* Ba2CaC6O6N6 (space group R-3, no. 148), (01-15) surface, O termination above O and N, from the bulk band edges: DFT-HSE06 surface ionization energy 7.16 eV